Task: estimate the rigid-ion Morse (force field) result for Zn2SnO4 (zinc tin oxide) in Pbam, no. 55.
Answer: cell volume 159.0 Å³ and number of atoms in the cell 14

Q: What does vdW-DF2 give for CsDyCdSe3 in Cmcm?
A: The cell volume (24 atoms) is 827.8 Å³ and the volume per atom is 34.49 Å³.

Task: estimate the GGA-PBEsol result for Mg2YSnN (magnesium yttrium tin nitride) in P4/mmm, no. 123.
Answer: unit cell volume 90.88 Å³, number of formula units Z 1 and volume per atom 18.18 Å³

Task: estimate the r²SCAN result for Co4C2AsCl in P-6m2.
Answer: volume of the conventional unit cell (Z = 1) 86.19 Å³

Task: estimate the r²SCAN result for Hf2ZrInC in P4/mmm.
Answer: volume of the conventional unit cell (5 atoms) 92.51 Å³

Q: What does PET-MAD-S 1.6 (machine-learned potential) give for C1 Ga2 S1 in R3m, no. 160?
A: The cell volume V (hexagonal axes, Z = 3) is 191.8 Å³ and the volume per atom is 15.99 Å³.

Q: What does DFT-LDA give for rock-salt LiCl in Fm-3m, no. 225?
A: The volume of the unit cell (8 atoms) is 122.4 Å³ and the volume per atom is 15.29 Å³.

Q: What does r²SCAN+rVV10 give for HfTe4 in Cccm?
A: The conventional cell volume is 684.6 Å³, the number of formula units Z is 4 and the volume per atom is 34.23 Å³.

Q: What does PET-OMat-S (machine-learned potential) give for CaPtAs (calcium platinum arsenide) in Pmc2_1, no. 26?
A: The unit cell volume (12 atoms) is 261.4 Å³.

Q: What does rVV10 give for S1 Se1 W1 in R3m, no. 160?
A: The cell volume V (hexagonal axes) is 179.2 Å³, the number of formula units Z is 3 and the volume per atom is 19.91 Å³.

Task: estimate the GGA-PBEsol result for Ba2Zn7Tl intermetallic in P-4m2, no. 115.
Answer: unit cell volume 222.4 Å³, number of formula units Z 1 and volume per atom 22.24 Å³

Q: What does r²SCAN give for FeZn7 in Pm-3?
A: The unit cell volume (Z = 1) is 114.6 Å³ and the volume per atom is 14.33 Å³.